Calculated properties

| Crystal | Space group | Case | Theory | Remark | Result |
|---|---|---|---|---|---|
| Fe2CoSn | F-43m | - | r²SCAN | - | dip position in the reflection spectrum 700 nm; reflectivity at the dip wavelength 57 % |
| TiRu (110) (Pm-3m) grown on InP (110) (F-43m) | - | - | r2SCAN+rVV10 | this method failed a lab check: work of separation | work of separation W$_{sep}$ 2.65 J/m² |
| KCuHfS$_3$ | Cmcm, No. 63 | electron carriers | r2SCAN + spin-orbit coupling | The undoped crystal's own electrons and holes change the coefficient by 10 μV/K or more up to 10¹⁸ per cm³ at 900 K, and the second set's often at heavier doping and lower temperature too. Those values hang on the gap, and on giving electrons and holes the same relaxation time. r2SCAN usually makes a gap too narrow. HSE06 gives these bands a gap of 1.64 eV | S (900 K, doping 1e+18 cm⁻³) -472 μV K⁻¹; S (900 K, doping 1e+19 cm⁻³) -517 μV K⁻¹; S (900 K, doping 1e+20 cm⁻³) -324 μV K⁻¹; S (900 K, doping 1e+21 cm⁻³) -125 μV K⁻¹ |
| YAG (Y$_3$Al$_5$O$_{12}$) | - | N-on-O substitution | r2SCAN with HSE06 band edges | - | (0/-1) acceptor level above the valence band 2.85 eV; (0/-1) acceptor level below the conduction band 3.40 eV |
| amorphous Ge24Sb15Se40Te21 | - | - | r2SCAN+rVV10 | a learned potential made the glass | mass density 5.00 g/cm³ |
| Mg$_2$Pd$_3$Ga | Cmmm, No. 65 | - | r²SCAN | - | mean Mg Bader volume 5.5 Å3; mean Pd Bader volume 22.5 Å3; mean Ga Bader volume 13.0 Å3 |
| LaZr$_3$ | Cmmm, No. 65 | - | HSE | - | D(E) averaged from about 0.2 eV below to about 0.2 eV above E$_F$ 1.124 states/eV per atom; average Fermi velocity 4.206 10⁵ m/s |
| RhSeF | P3m1 | - | r2SCAN and r2SCAN+rVV10 | - | highest polar LO phonon frequency 365 cm⁻¹ |
| Sr$_2$ZnO$_3$ | Pnma, No. 62 | missing O atom, site 4c at 0.17 0.25 0.77, in the growth that favours it most | r2SCAN with HSE06 band edges | further charges may be stable | formation energy (charge +2, Fermi level at VBM) -3.28 eV; formation energy (charge +1, Fermi level at VBM) -0.73 eV; formation energy (charge 0, Fermi level at VBM) 2.28 eV |
| Mg3Te4O11 | P-1 | - | r²SCAN | - | calculated direct band gap with SOC 3.47 eV |
| Pt$_2$Cu (001) surface | I4/mmm, No. 139 | 22.3 Å film | LDA+SOC | - | γ$_{surf}$ 2.4 J/m² |
| C$_{13}$H$_{15}$BrNO$_5$Re | P-1, No. 2 | - | r2SCAN+rVV10 | - | mean N Bader volume 12.3 Å3; mean H Bader volume 6.2 Å3; mean Re Bader volume 14.1 Å3; mean C Bader volume 9.7 Å3; mean O Bader volume 16.9 Å3; mean Br Bader volume 39.8 Å3 |
| PtRhO$_4$ | I4$_1$md, No. 109 | - | r²SCAN | - | magnetisation μ$_{0M}$ 0.16 T; spin polarization P at the Fermi energy -33 % |
| ScZr2Fe9 | R-3m | - | r²SCAN | - | Sc 3d orbital occupancy per atom 1.9; centre of gravity of the occupied Sc 3d states with respect to the Fermi energy -1.88 eV; Zr 4d orbital occupancy per atom 3.2; centre of gravity of the occupied Zr 4d states with respect to the Fermi energy -2.24 eV; Fe 3d orbital occupancy per atom 6.8; centre of gravity of the occupied Fe 3d states with respect to the Fermi energy -2.37 eV |
| CuCrTeO6 | P42nm | - | r²SCAN | - | ρ 6.07 g/cm³ |
| Au$_4$Cu | I4/mmm, No. 139 | - | EAM (force field) | - | lowest zone-center optical phonon frequency (negative if imaginary) 50.19 cm⁻¹ |
| LuBi$_2$O$_4$Br | P4/mmm, No. 123 | - | r²SCAN | - | calculated energy gap 1.9 eV |
| RbAs$_4$O$_6$I | P6/mmm, No. 191 | - | r2SCAN+rVV10 | - | O 2p orbital occupancy per atom 4.8; occupied O 2p band centre relative to the VBM -4.29 eV; I 5p orbital occupancy per atom 5.5; occupied I 5p band centre relative to the VBM -1.46 eV |
| ordered Hf$_{0.5}$Ti$_{0.5}$O$_2$ | P1, No. 1 | - | r²SCAN | signs depend on the cell's orientation | piezoelectric coefficient d$_{11}$ 0.3 pC/N; piezoelectric coefficient d$_{12}$ -2.2 pC/N; piezoelectric coefficient d$_{13}$ 0.5 pC/N; piezoelectric coefficient d$_{14}$ 5.4 pC/N; piezoelectric coefficient d$_{15}$ -1.0 pC/N; piezoelectric coefficient d$_{16}$ 17.5 pC/N |
| C$_{18}$H$_{26}$Mo$_4$N$_6$O$_{14}$ | P-1, No. 2 | - | r2SCAN+rVV10 | - | calculated smallest direct gap 2.84 eV |
| YScGa2 | Amm2 | - | r²SCAN | metallic, and in good metals electrons carry most of the heat | B/G 1.56; longitudinal wave velocity 5.23 km/s; S-wave velocity V$_S$ 3.07 km/s; mean sound speed 3.41 km/s; Debye characteristic temperature 362 K; minimum lattice contribution to the thermal conductivity 0.81 W/m-K |
| Na$_6$MgS$_4$ | P6$_3$mc, No. 186 | vanadium-on-Mg substitution | HSE | - | (+2/+1) double donor level above the valence band 0.54 eV; (+2/+1) double donor level below the conduction band 3.02 eV; (+1/0) donor level above the valence band 2.54 eV; (+1/0) donor level below the conduction band 1.02 eV |
| V4O3F9 | P1 | - | r2SCAN + spin-orbit coupling | - | net spin magnetization 0.29 T |
| In$_2$SnSe$_5$ | P1, No. 1 | - | r2SCAN+rVV10 | - | elastic stiffness constant C$_{24}$ -2.6 GPa; elastic stiffness constant C$_{25}$ 0.8 GPa; elastic stiffness constant C$_{26}$ 1.9 GPa; elastic stiffness constant C$_{34}$ -6.6 GPa; elastic stiffness constant C$_{35}$ -0.9 GPa; elastic stiffness constant C$_{36}$ -1.7 GPa |